DFT results

compound & symmetry & system & functional & remark & result \\
\hline
HfMo$_3$N$_4$ & P-6m2, #187 & - & DFT-LDA & - & density of states N(E) averaged over approximately E$_F$ ± 0.2 eV 0.507 states/eV per atom \\
L21-AlNi$_2$Ti & - & - & RPBE & - & density of states N(E) averaged over approximately E$_F$ ± 0.2 eV 0.887 states/eV per atom; average Fermi velocity 2.965 10⁵ m/s \\
hcp magnesium metal & - & - & r²SCAN & doubtful & density of states N(E) averaged over approximately E$_F$ ± 0.2 eV 0.337 states/eV per atom \\
rock-salt YSb & Fm-3m & on the lattice of YBi & GGA-PBE & - & density of states N(E) averaged over approximately E$_F$ ± 0.2 eV 0.140 states/eV per atom; Voigt–Reuss–Hill shear modulus 31.70 GPa; modulus of elasticity (Hill average) 77.95 GPa; C$_{11}$ 112.7 GPa; C$_{12}$ 15.73 GPa; C$_{44}$ 23.70 GPa \\
sodium zinc antimonide (NaZnSb) & P4/nmm, #129 & (001) biaxial strain, ε$_∥$ = +2%, ε$_⊥$ = 0 & GGA-PBEsol & - & density of states N(E) averaged over approximately E$_F$ ± 0.2 eV 0.131 states/eV per atom; direction-averaged ω$_p$ 1.883 eV; unscreened plasma energy in the basal plane 2.272 eV; unscreened plasma frequency along c 0.561 eV; orientationally averaged ρλ figure of merit 73.83 10⁻¹⁶ Ω m²; bulk resistivity × MFP, basal plane 52.95 10⁻¹⁶ Ω m² \\
Ag3In & Pmm2 & - & DFT-LDA & - & density of states N(E) averaged over approximately E$_F$ ± 0.2 eV 0.274 states/eV per atom \\
Al$_2$CuNi & P-6m2, #187 & - & DFT-LDA & - & density of states N(E) averaged over approximately E$_F$ ± 0.2 eV 0.367 states/eV per atom \\
NiB & Cmcm & -2.4% biaxial strain in the (100) plane & r²SCAN & - & density of states N(E) averaged over approximately E$_F$ ± 0.2 eV 0.278 states/eV per atom; average Fermi velocity 4.625 10⁵ m/s; direction-averaged ω$_p$ 4.921 eV; orientationally averaged ρλ figure of merit 11.38 10⁻¹⁶ Ω m²; elastic strain energy 13.28 meV/atom; mean biaxial stress (tension positive) -11.80 GPa \\
AuGeSc & P6$_3$mc, #186 & under biaxial strain of +0.5% in the (0001) plane & DFT-LDA & doubtful & density of states N(E) averaged over approximately E$_F$ ± 0.2 eV 0.189 states/eV per atom \\
AlB2-type VB2 & P6/mmm & at 15 GPa & GGA-PBE & - & density of states N(E) averaged over approximately E$_F$ ± 0.2 eV 0.380 states/eV per atom; average Fermi velocity 5.155 10⁵ m/s \\
Al$_3$Ir & P6$_3$/mmc, #194 & under biaxial strain of -4.5% in the (0001) plane & r2SCAN+SOC & - & density of states N(E) averaged over approximately E$_F$ ± 0.2 eV 0.203 states/eV per atom; elastic strain energy 97.96 meV/atom; mean biaxial stress (tension positive) -25.10 GPa \\
hexagonal ReB2 & P63/mmc & - & DFT-LDA & - & density of states N(E) averaged over approximately E$_F$ ± 0.2 eV 0.209 states/eV per atom \\
fluorite-type ScH2 & Fm-3m & - & GGA-PBE & - & density of states N(E) averaged over approximately E$_F$ ± 0.2 eV 0.241 states/eV per atom; average Fermi velocity 5.491 10⁵ m/s \\
Al$_2$NbRu & I-4m2, #119 & - & GGA-PBEsol & - & density of states N(E) averaged over approximately E$_F$ ± 0.2 eV 0.538 states/eV per atom; average Fermi velocity 3.694 10⁵ m/s \\
AlCuPt & Imm2, #44 & - & r²SCAN & - & density of states N(E) averaged over approximately E$_F$ ± 0.2 eV 0.272 states/eV per atom; average Fermi velocity 9.798 10⁵ m/s \\
NSi$_2$ & P4$_2$/mnm, #136 & - & WC & - & density of states N(E) averaged over approximately E$_F$ ± 0.2 eV 0.270 states/eV per atom \\